According to PET-OMat-S (machine-learned potential), CrZr4N5 (#166) has a cell volume V (hexagonal axes, 30 atoms) of 342.1 Å³. According to PET-MAD-S 1.6 (machine-learned potential), zinc-blende CdS (#216) has a volume of the unit cell (Z = 4) of 203.0 Å³. At the PBE level, wurtzite ZnS (#186) shows a unit-cell volume (4 atoms) of 80.81 Å³. At the r2SCAN level, Ga5PdRu4 (#123) shows a unit cell volume (Z = 1) of 136.5 Å³. At the MACE-MPA-0 (machine-learned potential) level, PbZrSr2O6 (#83) shows a cell volume V of 148.9 Å³, a number of atoms in the cell of 10 and a volume per atom of 14.89 Å³. At the PET-OMAD-S (machine-learned potential) level, RhCuZr4 (#123) shows a cell volume V of 112.3 Å³ and a number of formula units Z of 1. At the r2SCAN level, Nd2MnN3 (Immm) shows a volume of the conventional unit cell of 172.4 Å³ and a number of atoms in the cell of 12. At the HISS level, Sn3Ti3Ta2Zr (#38) shows a cell volume V (18 atoms) of 344.3 Å³. At the r2SCAN level, ZrGe2SiO8 (#65) shows a volume of the conventional unit cell of 235.9 Å³ and a number of atoms in the cell of 24. At the MACE-MPA-0 (machine-learned potential) level, Ni4HfMg3 (#123) shows a unit-cell volume (Z = 1) of 118.8 Å³. At the PET-OMAD-S (machine-learned potential) level, SrBiO2I (Cmcm) shows a cell volume V (Z = 4) of 449.4 Å³ and a volume per atom of 22.47 Å³. According to r2SCAN, AlScCS (#186) has a unit-cell volume (Z = 2) of 119.4 Å³.